Simulation summary

formula  symmetry  theory  result
Fe4NiPd15  P4/mmm, #123  DFT-r2SCAN  density of states at the Fermi energy 0.64 per eV per atom
BaPd2PtGa4  R-3m, #166  DFT-r2SCAN  reflectance at 450 nm 35 %; reflectance at 550 nm 59 %; reflectance at 633 nm 64 %; reflectance at 650 nm 64 %